Crystal & Space group & Theory & Result \\
\hline
LaY₂AlN & P4/mmm & r2SCAN meta-GGA & bulk modulus K 84 GPa \\
Mg₂GeS₄ & I4̄2m & r2SCAN meta-GGA & shear modulus of elasticity 14.9 GPa; Young's modulus (Y) 39.3 GPa; negative ratio of transverse to axial strain 0.32; crystal density 2.46 g/cm^3; bulk modulus of elasticity 36.1 GPa; universal anisotropy factor A_U 1.8 \\